Simulation summary

Q: What does r2SCAN give for KBC9N3F5 [P21/c]?
A: The B quadrupolar coupling constant CQ (absolute value) is 0.612 MHz and the highest zero-field quadrupole resonance frequency of the B nuclei is 0.306 MHz.

Q: What does HSE06 give for Ba2GeS4 [Ama2] (remark: doubtful: it includes the strain energy of another functional's geometry)?
A: The ΔHf is -1.6 eV per atom.

Task: estimate the r²SCAN+rVV10 with HSE06 band edges result for a missing tantalum atom in Rb2CuTaSe4 [Fddd, No. 70] (at the chemical potential limit most favorable to the defect) (remark: further charges may be stable).
Answer: energy of formation for net charge -3 with the electron chemical potential at the VBM 8.73 eV

Q: What does PET-MAD-S 1.6 (machine-learned potential) give for NaCuZnSnSe4 [I-4]?
A: The modulus of rigidity (Hill average) is 13.15 GPa, the VRH-averaged elastic modulus E is 36.05 GPa, the second-order elastic constant C11 is 58.11 GPa, the second-order elastic constant C12 is 40.56 GPa, the second-order elastic constant C13 is 41.24 GPa and the second-order elastic constant C33 is 56.12 GPa.

Q: What does PBEsol give for NbAsP [C2/m, No. 12] (sheared by +1.2% between the [001] and [010] axes)?
A: The lowest zone-centre optic mode frequency (negative when imaginary) is 141.0 cm^-1.

Task: estimate the r2SCAN result for Hf2RhCu [P4/mmm, No. 123].
Answer: Hf 5d electron count per atom (filled states) 3.0, normalized first moment of the occupied Hf 5d projected density of states about EF -2.72 eV, Rh 4d electron count per atom (filled states) 8.2, normalized first moment of the occupied Rh 4d projected density of states about EF -3.39 eV, Cu 3d electron count per atom (filled states) 9.6 and normalized first moment of the occupied Cu 3d projected density of states about EF -3.54 eV

Task: estimate the r2SCAN result for YbNi2P2 [I4/mmm, No. 139].
Answer: volume 14 Å³/atom

Q: What does r²SCAN+rVV10 give for BaTcO4Br [C2/m, No. 12]?
A: The energy separation between the two highest valence bands is 0.38 eV.

Task: estimate the r2SCAN result for CaRuSi3 [I4mm, No. 107].
Answer: ΔHf -0.5 eV per atom

Q: What does r2SCAN give for Sr6CdZr(BO3)6 [R-3, No. 148]?
A: The C15 is 11.0 GPa.

Q: What does r2SCAN give for LaAlGe2O7 [P21/c, No. 14]?
A: The E_hull is 2 meV per atom, the atomization energy per atom is 5.86 eV per atom and the ρ is 5.12 g/cm3.

Q: What does LAK give for TiAgSi2 [P4/nmm, No. 129]?
A: The density of electronic states g(E) within roughly 0.2 eV on either side of the Fermi level is 0.431 states/eV per atom.

Task: estimate the HSE06 result for Au2AlBSe4 [I-4, No. 82].
Answer: calculated band gap 1.3 eV

Task: estimate the r2SCAN result for the Ta5B6–β-Ga2O3(001) interface.
Answer: interface energy E_int 1.55 J/m²

Task: estimate the r2SCAN result for Zr8ON2 [C2/m, No. 12].
Answer: unscreened free-carrier plasma energy ħω_p 2.46 eV, minimum Drude plasma frequency over polarization directions 2.30 eV, ħω of the lowest plasmon 16.50 eV, solar absorptivity of the opaque material 46 %, daylight transmission at 10 nm thickness 24 % and spectral width of the hyperbolic regime 0.00 eV

Q: What does r2SCAN give for ZnF2 [Pa-3, No. 205]?
A: The C11 is 192 GPa, the C12 is 102 GPa and the C44 is 51.3 GPa.

Q: What does r²SCAN+rVV10 give for Cu3Te8 [R-3, No. 148]?
A: The NN Cu–Te separation is 2.63 Å and the nearest-neighbour Te–Te distance is 2.73 Å.

Task: estimate the r²SCAN+rVV10 result for Rb3AgPu2Se6 [C2/m, No. 12].
Answer: E_hull 59 meV per atom, atomization energy per atom 3.83 eV per atom, ρ 6.10 g/cm3 and ΔHf (incl. SOC) -1.397 eV per atom

Task: estimate the r2SCAN result for the scheelite-type CaZnF4 (112) surface (terminated by F over 2 F, from the bulk band edges).
Answer: surface EA 3.1 eV

Q: What does r²SCAN0 give for NaLuGeO4 [Pnma] (remark: without LO-TO splitting)?
A: The highest Γ-point phonon frequency is 881 cm^-1.

Q: What does r²SCAN+D4 give for Sr3Bi2Se4Te2 [R-3m, No. 166] (in the Sr3Bi2S4Te2 lattice)?
A: The calculated smallest direct gap is 0.980 eV.

Task: estimate the r²SCAN+rVV10 result for C7H5O2Cl [P-1, No. 2].
Answer: E_hull 208 meV per atom, atomization energy per atom 5.18 eV per atom and ρ 1.67 g/cm3

Task: estimate the r2SCAN result for MgHfIn2 [P4/mmm, No. 123].
Answer: average Mg Bader charge 1.50 e, average Hf Bader charge 0.73 e and average In Bader charge -1.11 e

Task: estimate the r²SCAN+rVV10 result for Rb3Ce2ZrS6 [C2/m, No. 12].
Answer: ρλ product along the least favorable axis 236 ×10⁻¹⁶ Ω m² and current spin polarisation P 36 %

Q: What does r2SCAN give for MgNiAs [Pnma, No. 62]?
A: The electric field gradient Vzz at Mg is -0.52 ×10²¹ V/m², the asymmetry parameter of the electric field gradient at Mg is 0.42, the Mg quadrupolar coupling constant CQ (absolute value) is 2.48 MHz, the highest zero-field quadrupole resonance frequency of the Mg nuclei is 0.720 MHz, the electric field gradient Vzz at Ni is 3.24 ×10²¹ V/m² and the asymmetry parameter of the electric field gradient at Ni is 0.09.

Task: estimate the r²SCAN+rVV10 result for SrCa8Bi6 [R-3].
Answer: calculated hydrostatic deformation potential of the lowest direct gap (dE/d ln V) -0.34 eV and incompressibility K 29.2 GPa

Q: What does r²SCAN+U give for Mn3O5F [C2/m]?
A: The ΔHf is -2.0 eV per atom.

Experimentally, Sr6Ta2O11 (phase not stated) has a static permittivity of 14.3.
Q: What does r2SCAN give for Sr6Ta2O11 [P1]?
A: The static εr is 15.

Q: What does r²SCAN with HSE06 band edges give for interstitial O in CaH2P2O7 [C2/c] (in the growth that favours it most)?
A: The energy of formation for net charge +2 with the electron chemical potential at the VBM is 0.89 eV, the energy of formation for net charge +1 with the electron chemical potential at the VBM is 1.34 eV, the energy of formation for net charge 0 with the electron chemical potential at the VBM is 3.54 eV, the energy of formation for net charge -1 with the electron chemical potential at the VBM is 6.42 eV and the energy of formation for net charge -2 with the electron chemical potential at the VBM is 9.50 eV.

Task: estimate the HSE06 result for KCrW2O8 [P-3m1, No. 164].
Answer: calculated smallest valence-to-conduction band separation at the same k-point 4.84 eV and calculated band gap including spin-orbit coupling 4.62 eV

Q: What does r2SCAN give for CaRhIn4 [Pmma, No. 51]?
A: The NN Rh–In separation is 2.60 Å and the NN Ca–Rh separation is 3.05 Å.

Task: estimate the r2SCAN result for Ca2BiTaO6 [R-3, No. 148].
Answer: r2SCAN band gap before spin-orbit correction 2.74 eV